First-principles data

With HSE06, we obtain for FeCo₂Pt₅Ni₂(110) surface (#10) (6.9 Å slab) a calculated energy gap of 0.00 eV.
With HSE06, we obtain for AgAlSnO₄ (#82) a calculated energy gap of 1.02 eV.